Calculated properties

| Compound | Space group | Theory | Result |
|---|---|---|---|
| AuCuAl₂Te₄ | No. 121 | PET-OMAD-S+D3(BJ) (machine-learned potential) | cell volume 436.5 Å³; number of atoms in the cell 16 |
| Co₄GeSi₃ | No. 146 | GFN1-xTB (tight binding) | unit cell volume (hexagonal axes) 278.5 Å³; number of formula units Z 3 |
| GeHfO₃ | No. 160 | DFT-LDA | unit cell volume (hexagonal axes, Z = 3) 202.9 Å³ |
| Ge5SnN8 | R-3m | PET-MAD-S 1.6 (machine-learned potential) | unit cell volume (hexagonal axes, 42 atoms) 439.4 Å³ |